DFT results

r2SCAN gives LuYTl2Te3S (#6) a mean Lu-site bond distance (CN = 6) of 2.981 Å.